Formula  Symmetry  Method  Vibrational free energy (50 K) [meV/atom]  Vibrational free energy (100 K) [meV/atom]  Vibrational free energy (200 K) [meV/atom]  Vibrational free energy (298 K) [meV/atom]  Vibrational free energy (600 K) [meV/atom]  Vibrational free energy (1000 K) [meV/atom]
MgZr(BO3)2  R-3, #148  r²SCAN  100  99  94  82  18  -117
VMoO5  P4/n  r²SCAN+U+rVV10  76  75  66  50  -34  -198